Computed values

[r²SCAN] TaCrP4 in Cm: Cr spin moment magnitude (with SOC) = 1.50 μ_B
[r²SCAN] NiPu2O8 in C2/m: Ni spin moment magnitude (with SOC) = 1.52 μ_B, Pu spin moment magnitude (with SOC) = 1.05 μ_B, net spin magnetic moment including spin–orbit interaction = 3.85 μB per formula unit